DFT results

Crystal & Symmetry & Case & Theory & μ$_{e}$ in the photodiode [cm2/V·s] & Mobility μ$_{p}$ of holes in the photodiode material [cm2/V·s] \\
\hline
In$_{2}$SbSe$_{2}$ & C2/m & wavelength: 980, thickness: 1000, diameter: 20, bias: 1, gap: HSE06, bands: hse06 & AMSET (on HSE06's bands) & 323.1 & 19.1 \\